trigonal TaNbSn (P3_112, no. 151) was studied in DFT (r2SCAN), where its total magnetic moment per formula unit equals 0.00 μB.